First-principles data

Q: What does LDA give for fluorite TbO2 in Fm-3m (4f electrons in the valence)?
A: The spin moment of Tb is 6.21 μB.
Measurements on TbO2 (Fm-3m) find an ordered moment of 6.25 μB (for Tb).